| Formula | Space group | System | Method | Remark | Result |
|---|---|---|---|---|---|
| Cu2ZnSnTe2Se2 | Fmm2 | at 300 K | r2SCAN+rVV10 | - | κ$_{lat}$ 6.9 W/mK; lattice thermal conductivity without isotope scattering 7.0 W/mK; lattice thermal conductivity κ$_{L}$ for 100 nm grains 3.3 W/mK; lattice thermal diffusivity 4.4 mm²/s; isochoric volumetric heat capacity 1.57 MJ/(m³ K); heat-capacity-weighted anharmonic linewidth (% of frequency) 2.0 |
| Ca1 Ga2 P2 | No. 194 | - | HSE06 | - | calculated band-gap energy 0.81 eV |
| Ir1 O3 Sc1 | No. 161 | - | r²SCAN | - | formation energy -2.20 eV atom⁻¹ |
| scandium oxysulfide (Sc$_{2}$O$_{2}$S) | No. 194 | - | r2SCAN, from the elastic constants | - | polycrystalline longitudinal sound velocity 8.14 km s⁻¹; v$_{t}$ (polycrystal) 4.45 km s⁻¹; Θ$_{D}$ (elastic) 620 K |
| Sc3In3HfSe8 | R-3m | at 300 K | r2SCAN+rVV10 | - | κ$_{lat}$ 0.80 W/mK; lattice thermal conductivity without isotope scattering 0.81 W/mK; lattice thermal conductivity κ$_{L}$ for 100 nm grains 0.71 W/mK; lattice thermal diffusivity 0.53 mm²/s; isochoric volumetric heat capacity 1.52 MJ/(m³ K); heat-capacity-weighted anharmonic linewidth (% of frequency) 5.9 |
| 1L Bi$_{2}$Se$_{3}$ on a Ti(0001) electrode | - | - | r2SCAN+rVV10 with HSE06 band edges | the sheet didn't stay whole; this method failed a lab check: a barrier's change between two contacts, against spectra | hole Schottky barrier 1.541 eV |
| lithium orthoniobate (Li$_{3}$NbO$_{4}$) | No. 139 | (1 0 0) slab, thickness t = 4.1 Å | optB88-vdW | - | calculated band-gap energy 3.62 eV |
| K2 O1 S3 U1 | No. 71 | - | r2SCAN+rVV10 | - | mean atoms-in-molecules (AIM) basin volume for K 21.4 Å3; mean atoms-in-molecules (AIM) basin volume for U 16.3 Å3; mean atoms-in-molecules (AIM) basin volume for O 14.9 Å3; mean atoms-in-molecules (AIM) basin volume for S 34.4 Å3 |